Pb5Ge11 (space group P3m1) by PET-OMat-S (machine-learned potential) -> cell volume (Z = 1) 477.6 Å³
CsNiBO3 (space group P212121) by PBE+U -> unit cell volume 367.9 Å³, number of formula units Z 4
KPt2S3 (space group R-3m) by MACE-MPA-0 (machine-learned potential) -> volume of the unit cell (hexagonal axes) 855.6 Å³, number of formula units Z 6
Ca2ScAgTe4 (space group P2/m) by PBEsol -> unit cell volume (Z = 1) 225.8 Å³
Ba2Ag (space group I4/mmm) by PET-OMAD-S (machine-learned potential) -> unit cell volume 244.9 Å³, number of atoms in the cell 6, volume per atom 40.82 Å³
RbBaAs (space group F-43m) by r2SCAN+rVV10 -> cell volume 493.3 Å³, number of formula units Z 4
alpha-bismuth by LDA -> cell volume V (hexagonal axes) 203.4 Å³, number of atoms in the cell 6, volume per atom 33.90 Å³
TaW2Nb (space group Pmmm) by LDA -> unit cell volume (4 atoms) 64.30 Å³